When RbSCN (R3m) is calculated with DFT (r2SCAN), the net magnetic moment μ is 0.00 Bohr magnetons per atom.